DFT results

Q: What does DFT-r2SCAN give for PdZnIn₄ (No. 123)?
A: The elastic constant (C11) is 105 GPa, the elastic constant (C12) is 48.9 GPa, the elastic constant (C13) is 48.9 GPa, the elastic constant (C33) is 92.6 GPa, the elastic constant (C44) is 30.8 GPa and the elastic constant (C66) is 22.8 GPa.

Q: What does DFT-r2SCAN give for Cu₉Ti₂O₆(B₂O₅)₂(BO₃)₂ (No. 2)?
A: The elastic constant (C44) is 77.5 GPa, the elastic constant (C55) is 58.3 GPa, the elastic constant (C66) is 30.2 GPa, the elastic constant (C14) is -2.3 GPa, the elastic constant (C15) is 37.0 GPa and the elastic constant (C16) is 5.9 GPa.

Q: What does DFT-r2SCAN give for Cu₃O₂F₂ (No. 14)?
A: The elastic constant (C46) is -4.9 GPa.

Task: estimate the DFT-r2SCAN result for Sr2BiV3O11 (P-1).
Answer: elastic constant (C44) 25.8 GPa, elastic constant (C55) 28.1 GPa, elastic constant (C66) 23.1 GPa, elastic constant (C14) 1.1 GPa, elastic constant (C15) -3.8 GPa and elastic constant (C16) -1.9 GPa

Task: estimate the DFT-r2SCAN result for Sc₂CoGe₂ (No. 12).
Answer: elastic constant (C46) 0.4 GPa

Task: estimate the DFT-r2SCAN result for NbCu (No. 63).
Answer: elastic constant (C44) 73.5 GPa, elastic constant (C55) 60.6 GPa and elastic constant (C66) 16.5 GPa

Task: estimate the DFT-r2SCAN result for Ti5Sn3 (P63/mcm).
Answer: elastic constant (C11) 197 GPa, elastic constant (C12) 117 GPa, elastic constant (C13) 45.6 GPa, elastic constant (C33) 221 GPa and elastic constant (C44) 52.7 GPa

Q: What does DFT-r2SCAN give for Sc₆GaP₂Se₃ (No. 12)?
A: The elastic constant (C46) is -10.7 GPa.